Computed values

* V2PTe2 (R-3m, rhombohedral): r2SCAN+rVV10 DOS at the Fermi level (SOC included) 0.39 per eV per atom